Simulation summary

1. CsHIF in Cm: r2SCAN+rVV10 field gradient Vzz (Cs) 3.37 ×10²¹ V/m², field gradient's asymmetry (Cs) 0.12, quadrupole coupling size (Cs) 0.280 MHz, highest NQR line (Cs) 0.060 MHz, field gradient Vzz (H) 3.17 ×10²¹ V/m², field gradient's asymmetry (H) 0.03
2. CrTlS2 in R3m: DFT (r2SCAN) mean spins with what they induce (Cr) 3 μB
3. TiSrH4 in R-3m, pressure: 2 GPa: PBEsol+DMFT largest lasting moment of a d shell in the paramagnet 0.569 μB, largest instantaneous moment of a d shell 1.770 μB, mass enhancement of the quasiparticles 1.639
4. ZnHF in Pmn21, on the lattice of MgHF: vdW-DF-C09 computed smallest direct gap 3.017 eV
5. monoclinic Cu6Sn5(110) grown on tetragonal MoSi2(101): r2SCAN+rVV10 work of separation 2.18 J/m², shortest distance across 2.19 Å, contact potential -0.61 eV
6. Pr2Ti2O5S2 in I4/mmm: DFT (r2SCAN) nearest neighbours (Ti–O) 1.79 Å, nearest neighbours (Pr–O) 2.53 Å, nearest neighbours (Pr–S) 2.87 Å
7. Cr2Ca3Ba3N8 in P2_12_12_1: r2SCAN shifted to the HSE06 gap refractive index at long wavelengths 2.46, electronic permittivity 6.07, refractive index at 589 nm 2.69, birefringence at long wavelengths 0.016, birefringence at 589 nm 0.023, onset of direct absorption at 1 per μm 2.69 eV
8. hexagonal Zr2InN(0001) grown on monoclinic CuAl(11-2): r2SCAN+rVV10 work of separation 3.67 J/m², shortest distance across 2.62 Å, contact potential 0.18 eV
9. Co3YO6 in C2/m, temperature: 300 K: r2SCAN+U frequency below which heat is carried (50%) 164 cm-1, frequency below which heat is carried (90%) 334 cm-1
10. PdNi in Cmcm: DFT (r2SCAN) states at the Fermi level per eV per atom of its element (Ni 3d) 1.53, states at the Fermi level per eV per atom of its element (Pd 4d) 0.85
11. Pu2KS3 in P6_3/mmc: r2SCAN+rVV10 computed whole band gap of the insulating spin 2.91 eV
12. InBiTeS2 in P2_1/m, F-on-S substitution (F_S), atomic position 2e: 0.9, 0.25, 0.57: r2SCAN+rVV10 with HSE06 band edges transition level above valence band (+1/-1) 1.41 eV, transition level below conduction band (+1/-1) 0.20 eV
13. In4RhYb in Pmma: DFT (r2SCAN) states at the Fermi level per eV per atom of its element (Yb 5d) 0.22, states at the Fermi level per eV per atom of its element (Yb 4f) 1.19, states at the Fermi level per eV per atom of its element (Rh 4d) 0.20, states at the Fermi level per eV per atom of its element (In 5s) 0.022, states at the Fermi level per eV per atom of its element (In 5p) 0.17
14. Sn2Al3AgSc3 in P-62m: DFT (r2SCAN) mean interband ε2 from 800 to 2500 nm 29
15. NiMn3Hf2 in P6_3/mmc: DFT (r2SCAN) volume 15.6 Å³ per atom
16. Ni2Ti2GeSb in I-42d: DFT (r2SCAN) rms displacement along one axis at 298 K (Ti) 0.070 Å, rms displacement along one axis at 298 K (Ni) 0.071 Å, rms displacement along one axis at 298 K (Ge) 0.069 Å, rms displacement along one axis at 298 K (Sb) 0.064 Å
17. Sc6Si2Te3Se in P-1, neutral Te-on-Sc antisite (next to 1 Se, 2 Si and 3 Te), 36-atom cell, from the pure elements: PET-OMat-S (machine-learned potential) formation energy 2.67 eV
18. Pd2CaAs2 in P4/nmm: DFT (r2SCAN) resistivity times mean free path along worst axis 27.5 ×10⁻¹⁶ Ω m²
19. HfTe5 in Cm, two-dimensional crystal, layer count 3: N12-SX (remark: doubtful) surface electron affinity 4.02 eV
20. PtTe2 in P-3m1, -1.6% biaxial strain in the (0001) plane: DFT (r2SCAN) (remark: doubtful) lattice constant c 5.736 Å, strain normal to the (0001) plane 3.970 %; vs observed: unstrained PtTe2 (CdI2 type (C6), P-3m1): a = 4.01, c = 5.2 Å
21. BeCu2SiTe4 in I-42m, hole carriers: HSE06+SOC Seebeck coefficient at 600 K (doping 1e+18 per cm³) 489 μV/K, Seebeck coefficient at 600 K (doping 1e+19 per cm³) 304 μV/K, Seebeck coefficient at 600 K (doping 1e+20 per cm³) 156 μV/K, Seebeck coefficient at 600 K (doping 1e+21 per cm³) 61 μV/K
22. Cr2Tl3Cl7 in I4/mmm: r2SCAN+U+rVV10 states at the Fermi level 0.16 per eV per atom
23. Sb2TeSe2 in R3m: r2SCAN+rVV10 and r2SCAN electron Frohlich coupling 0.601, electron polaron binding 11 meV, electron polaron mass 0.55 m_e, hole Frohlich coupling 0.566, hole polaron binding 10 meV, hole polaron mass 0.49 m_e
24. Nb4BaO6 in P4/mmm: DFT (r2SCAN) rms displacement along one axis at 0 K (Ba) 0.036 Å, rms displacement along one axis at 0 K (Nb) 0.031 Å, rms displacement along one axis at 0 K (O) 0.054 Å